Q: What does PBEsol give for orthorhombic Nb5Cd [Cmmm, #65]?
A: The volume of the conventional unit cell is 213.2 Å³ and the number of formula units Z is 2.

Q: What does optB88-vdW give for 2H-SnS2 [P-3m1]?
A: The volume of the conventional unit cell (Z = 1) is 70.86 Å³.

Task: estimate the PET-OMat-S (machine-learned potential) result for In2GaAl3P6 [Cm].
Answer: volume of the conventional unit cell (24 atoms) 541.6 Å³

Q: What does PBEsol give for orthorhombic RuNiGeSi [Pmn21, #31]?
A: The volume of the conventional unit cell (8 atoms) is 106.1 Å³.

Task: estimate the PBEsol result for orthorhombic Ag2GeTe2S [Cmc21, #36].
Answer: volume of the conventional unit cell 647.3 Å³ and number of formula units Z 4

Q: What does r2SCAN give for alpha-Rh2As?
A: The volume of the conventional unit cell is 184.3 Å³ and the number of atoms in the cell is 12.

Q: What does r2SCAN give for monoclinic NaPbB5O9 [P21/c, #14]?
A: The volume of the conventional unit cell (Z = 4) is 708.5 Å³ and the volume per atom is 11.07 Å³.

Task: estimate the PBEsol result for orthorhombic SrTaNiAs2 [F222, #22].
Answer: volume of the conventional unit cell (20 atoms) 400.4 Å³

Q: What does r²SCAN+rVV10 give for hexagonal vanadium arsenide [P63/mmc, #194]?
A: The volume of the conventional unit cell (8 atoms) is 132.1 Å³ and the volume per atom is 16.51 Å³.

Task: estimate the r2SCAN result for rhombohedral KTbO2 [R-3m, #166].
Answer: volume of the conventional unit cell (hexagonal axes, Z = 3) 194.6 Å³

Task: estimate the r2SCAN result for monoclinic MgCdTeS [Pm, #6].
Answer: volume of the conventional unit cell 235.3 Å³ and number of formula units Z 2

Q: What does MS1 give for orthorhombic Ba2SeS2 [Cmc21, #36]?
A: The volume of the conventional unit cell is 621.6 Å³ and the number of atoms in the cell is 20.

Q: What does PBEsol give for tetragonal NbZnAlGe [I-4m2, #119]?
A: The volume of the conventional unit cell (Z = 2) is 122.9 Å³.

Q: What does r²SCAN+SOC give for ScLaPt2Al2 [P-3m1]?
A: The volume of the conventional unit cell (Z = 1) is 121.2 Å³ and the volume per atom is 20.20 Å³.

Q: What does PBEsol give for orthorhombic lithium gallium oxide [Pna21, #33]?
A: The volume of the conventional unit cell (Z = 4) is 172.3 Å³.

Task: estimate the r2SCAN result for hexagonal zinc silicon nitride [P-6m2, #187].
Answer: volume of the conventional unit cell (Z = 1) 46.33 Å³ and volume per atom 11.58 Å³

Task: estimate the PBEsol result for tetragonal AlScN2 [P-4m2, #115].
Answer: volume of the conventional unit cell (4 atoms) 49.22 Å³

Task: estimate the PBE result for tetragonal NaNbO3 [P4/mbm].
Answer: volume of the conventional unit cell 122.0 Å³ and number of formula units Z 2

Task: estimate the r2SCAN result for La7Sn3C2 [Cmmm].
Answer: volume of the conventional unit cell (24 atoms) 696.2 Å³

Task: estimate the vdW-DF2 result for CsLu7Se11 [Cmce].
Answer: volume of the conventional unit cell 4703 Å³, number of atoms in the cell 152 and volume per atom 30.94 Å³

Task: estimate the HSE06 result for rhombohedral ZrTaC [R3m, #160].
Answer: volume of the conventional unit cell (hexagonal axes) 137.7 Å³, number of atoms in the cell 9 and volume per atom 15.30 Å³

Q: What does r²SCAN+U give for ZnCo4O5 [I-4]?
A: The volume of the conventional unit cell (20 atoms) is 237.4 Å³.

Q: What does GFN1-xTB (tight binding) give for rock-salt boron nitride?
A: The volume of the conventional unit cell (Z = 4) is 43.74 Å³.

Task: estimate the SevenNet-0 (machine-learned potential) result for LuOF [P21/c].
Answer: volume of the conventional unit cell (12 atoms) 160.2 Å³ and volume per atom 13.35 Å³